Calculated properties

At the r2SCAN + SOC level, CdUO4 (Cmmm) shows a r²SCAN energy gap with spin-orbit interaction of 1.90 eV.
At the r2SCAN meta-GGA level, MgSc (P4/nmm, No. 129) shows a saturation magnetic polarisation Js of 0.12 T and a degree of spin polarisation at the Fermi energy of -33 %.
At the r2SCAN meta-GGA level, PtBa2Ge (Amm2, No. 38) shows an optical absorption per unit volume of a small spherical particle in water between 400 and 700 nm of 16 μm²/μm³ and an optical absorption per unit volume of a small spherical particle in water between 700 and 1350 nm of 6.6 μm²/μm³.
At the r2SCAN meta-GGA level, K3CrO8 (I-42m, No. 121) shows an average partial charge on potassium by Bader partitioning of 0.88 e, an average partial charge on chromium by Bader partitioning of 2.05 e and an average partial charge on oxygen by Bader partitioning of -0.59 e.
At the r2SCAN meta-GGA level, Cd2OsC6N6 (P-31m, No. 162) shows an electron–LO-phonon coupling constant αe of 2.37, a conduction-band polaron binding energy of 78 meV, a polaron mass for electrons of 1.1 m₀, a Fröhlich electron-phonon coupling parameter for holes of 3.35, a hole-polaron binding energy Eb of 112 meV and a hole effective mass including the polaron correction of 2.8 m₀.
At the r2SCAN shifted to the HSE06 gap level, PdMgO3 (R3c, No. 161) shows a calculated offset of the absorption onset above the band gap of 0.17 eV, a direct optical absorption onset E_onset at 10 μm⁻¹ of 2.58 eV, a 589 nm absorption coefficient due to k-conserving transitions of 0.00 per μm and a photovoltaic efficiency limit of a 0.5 μm film from direct optical transitions of 16.1 %.
According to r2SCAN meta-GGA, the (021) surface of Sr2Pd5Sb3 (Ibam) has a surface energy of 0.8 J m⁻².
At the r2SCAN+U+rVV10 level, WTl2OCl5 (I4mm, No. 107) shows an average partial charge on thallium by Bader partitioning of 0.81 e, an average partial charge on tungsten by Bader partitioning of 2.46 e, an average partial charge on oxygen by Bader partitioning of -0.91 e and an average partial charge on chlorine by Bader partitioning of -0.63 e.
According to r2SCAN meta-GGA, NiScAs (P63/mmc, No. 194) (remark: another defect is cheaper) has a lowest antisite pair formation energy of 3.09 eV.
At the r2SCAN+U+rVV10 shifted to the HSE06 gap level, CrBaNaCl6 (P312, No. 149) shows an index of refraction at 589 nm for light polarized perpendicular to the c-axis of 1.77 and a refractive index nc at 589 nm of 1.78.
According to r2SCAN meta-GGA, Cs2RbAuC4N4 (Cc) has an ε∞ (isotropic average) of 2.545 and an isotropically averaged refractive index n(λ → ∞) of 1.595.
According to r2SCAN meta-GGA, Sc2O2Se (I4/mmm) has a C11 of 249 GPa, a C12 of 61.6 GPa, a C13 of 40.2 GPa, a C33 of 189 GPa, a C44 of 3.0 GPa and a C66 of 84.4 GPa.
At the r2SCAN meta-GGA level, GaInNAs (Cm, No. 8) shows an atomic volume of 19 Å3/atom.
At the r2SCAN meta-GGA level, amorphous Si–Ti–O–N (34 at.% Si, 1.8 at.% Ti, 49.4 at.% O and 14.8 at.% N) (remark: a learned potential made the glass) shows a formation energy per atom (ΔEf) of -2.400 eV per atom.
According to r2SCAN meta-GGA, In3Rh4Li (I4/mmm, No. 139) has an interband ε2 at 0.5 eV of 15, an interband ε2 at 0.75 eV of 18, an interband ε2 at 1 eV of 19, an interband ε2 at 1.25 eV of 22, an interband ε2 at 1.5 eV of 20 and an interband ε2 at 2 eV of 19.
At the r2SCAN meta-GGA level, Co2Zr2Mg (Immm, No. 71) shows a Fermi-level DOS projected onto Zr 4d orbitals (per eV per Zr atom) of 0.69 and a Fermi-level DOS projected onto Co 3d orbitals (per eV per Co atom) of 0.40.
At the r2SCAN with HSE06 band edges level, F on S's site in Cu2SiS3 (Cmc21) (site 4a at 0 0.34 0.84) shows a (0/+1) defect level above the top of the valence band of 0.76 eV, a (0/+1) defect level below the bottom of the conduction band of 1.63 eV, a (−1/0) defect level above the top of the valence band of 0.76 eV and a (−1/0) defect level below the bottom of the conduction band of 1.63 eV.
At the r2SCAN+SOC level, ordered W0.75Mo0.25Ru3 (Pmm2, No. 25) shows a DOS within ~0.4 eV of EF of 0.973 states/eV per atom.
According to r2SCAN meta-GGA, ordered Co3Ge0.4Si0.6 (P4/mmm, No. 123) (remark: the magnetic order is undecided) has a largest local moment of 2.16 μB, a saturation magnetic polarisation Js of 1.32 T, an absolute value of the spin polarization at EF of 50 % and a lowest energy among non-FM spin configurations, referenced to FM of 55 meV per magnetic atom.
At the r2SCAN+rVV10 with HSE06 band edges level, an orthorhombic ScSi(010)/orthorhombic InS(100) stack (remark: this method failed a lab check: a barrier's change between two metals on one substrate) shows a Schottky barrier to the conduction band of 0.64 eV and a Schottky barrier to the valence band of 1.25 eV.
At the r2SCAN+rVV10 with HSE06 band edges level, rhombohedral YOF(0001)/orthorhombic Au2O3(100) shows a VBO (film − the substrate) of 0.10 eV and a CBO (film − the substrate) of 4.26 eV.
According to r2SCAN meta-GGA, RuTa3 (P4/mmm, No. 123) has a nearest-neighbour bond length d(Ta–Ru) of 2.77 angstrom and a nearest-neighbour spacing d(Ta–Ta) of 2.82 angstrom.
At the r2SCAN+rVV10 shifted to the HSE06 gap level, RbCdAuS2 (Pcca) shows a direct optical absorption onset E_onset at 1 μm⁻¹ of 3.66 eV, a calculated offset of the absorption onset above the band gap of 0.69 eV, a direct optical absorption onset E_onset at 10 μm⁻¹ of 3.94 eV, a 589 nm absorption coefficient due to k-conserving transitions of 0.00 per μm and a photovoltaic efficiency limit of a 0.5 μm film from direct optical transitions of 0.6 %.
According to r2SCAN+U, WMnSr2O6 (P21/c, No. 14) has a C44 of 76.7 GPa, a C55 of 73.6 GPa, a C66 of 55.0 GPa, a C15 of -2.5 GPa, a C25 of 2.4 GPa and a C35 of -2.3 GPa.